At the r²SCAN+rVV10 level, BPN$_{3}$H$_{9}$ (P2$_{1}$/c) shows a mean atoms-in-molecules (AIM) basin volume for B of 3.9 Å³, a mean atoms-in-molecules (AIM) basin volume for P of 8.7 Å³, a mean atoms-in-molecules (AIM) basin volume for N of 18.0 Å³ and a mean atoms-in-molecules (AIM) basin volume for H of 6.2 Å³.
According to r2SCAN, Sr$_{2}$Pt$_{3}$AgSi$_{4}$ (P$\bar{4}$m2) has a V/N of 18.7 A^3/atom.
At the r²SCAN+rVV10 level, CuAmBr$_{6}$ (C2/m) shows a Cu local moment of -0.53 Bohr magnetons and an Am local moment of 5.48 Bohr magnetons.
According to r2SCAN, Fe3Co5 (I4mm) has a spectral position of the reflectivity minimum of 500 nm and a reflectance R(λ$_{dip}$) of 51 %.
According to r2SCAN, Ca4Al6WO16 (I-4) has a principal component of the electric field gradient at the calcium site of 3.77 ×10²¹ V/m², a Ca-site field-gradient asymmetry parameter of 0.57, an absolute value of the nuclear quadrupole coupling constant of calcium of 3.72 MHz, a highest-frequency Ca NQR line of 0.771 MHz, a principal component of the electric field gradient at the tungsten site of -3.43 ×10²¹ V/m² and a W-site field-gradient asymmetry parameter of 0.00.
According to r2SCAN, Ca$_{5}$Cu$_{2}$Cd (I4/mcm) (remark: metallic, and in good metals electrons carry most of the heat) has a Pugh ratio (K/G) of 2.11, a longitudinal wave velocity of 3.97 km s⁻¹, a transverse wave speed c$_{T}$ of 2.14 km s⁻¹, an average sound velocity of 2.39 km s⁻¹, a Debye temp. of 232 K and a minimum lattice thermal conductivity κ$_{min}$ of 0.49 W/(m·K).
According to r²SCAN+rVV10, LaAcGaN3 (C2/c) has a ρ$_{calc}$ of 8.21 g/cc, an energy relative to competing phases of -2 meV per atom and a cohesive energy of 5.53 eV per atom.
At the r²SCAN+rVV10 level, Mn3FeBC3 (Pm) (remark: doubtful: the cell and its end members may not have kept one structure) shows a ΔH$_{mix}$ relative to Mn$_{3}$FeB$_{4}$ (Pm) and Mn$_{3}$FeC$_{4}$ (Pm) of -49.93 meV per atom.
According to r2SCAN, Mn(O$_{2}$)$_{2}$ (P2/m) has a 44 component of the elastic stiffness tensor in Voigt notation of 33.9 GPa, a 55 component of the elastic stiffness tensor in Voigt notation of 37.6 GPa, a 66 component of the elastic stiffness tensor in Voigt notation of 25.2 GPa, a 15 component of the elastic stiffness tensor in Voigt notation of -15.9 GPa, a 25 component of the elastic stiffness tensor in Voigt notation of 0.2 GPa and a 35 component of the elastic stiffness tensor in Voigt notation of 12.4 GPa.
At the r2SCAN level, Ti$_{7}$Mn$_{2}$ (C2/m) shows a 11 component of the elastic stiffness tensor in Voigt notation of 232 GPa, a 12 component of the elastic stiffness tensor in Voigt notation of 81.2 GPa, a 13 component of the elastic stiffness tensor in Voigt notation of 91.7 GPa, a 22 component of the elastic stiffness tensor in Voigt notation of 275 GPa, a 23 component of the elastic stiffness tensor in Voigt notation of 79.7 GPa and a 33 component of the elastic stiffness tensor in Voigt notation of 224 GPa.
According to r²SCAN+rVV10, Ba$_{3}$Sc$_{2}$O$_{5}$Br$_{2}$ (I4/mmm) has a shear elastic modulus of 41.5 GPa, a modulus of elasticity of 103 GPa, a Poisson coefficient of 0.24, a ρ$_{calc}$ of 5.43 g/cc, a bulk modulus of elasticity of 59.7 GPa and a universal elastic anisotropy (A$_{U}$) of 1.2.
At the r2SCAN level, V$_{12}$Cu$_{3}$Ga$_{4}$AlN$_{4}$ (R3) shows a ρ$_{calc}$ of 7.01 g/cc, a cohesive energy of 4.97 eV per atom and a density of states at the Fermi energy of 0.44 per eV per atom.
At the r2SCAN level, Fe$_{2}$Co$_{4}$AlSi (P4/nmm) shows a ρ$_{calc}$ of 7.502 g/cc, a mean nearest-neighbour distance of 2.421 Å, a cell length a of 3.975 Å, a c of 11.28 Å and an average nearest-neighbor distance at the 8-coordinate Si site of 2.416 Å.
According to SevenNet-l3i5+D3(BJ) (machine-learned potential), P substituting for C in Y2CS (R-3m) (1 in 7) has a substitution energy E$_{sub}$ of -2.22 eV.
At the r2SCAN level, Cu$_{2}$NiO$_{3}$(0 1 0) (Pmmn) (film 18.7 angstroms in thickness) (remark: not the ground state; doubtful: it includes the strain energy of another functional's geometry) shows a γ$_{surf}$ of 1.26 J m⁻².
At the r2SCAN level, a vacant La site in O-La glass (40 at.% La, balance O) (site-to-site average) (remark: the same calculation in HSE06 failed its lab check; a learned potential made the glass) shows an E(1-/2-) - E$_{VBM}$ of 1.41 eV, an E(2-/3-) - E$_{VBM}$ of 0.41 eV and an E(1-/3-) - E$_{VBM}$ of 0.91 eV.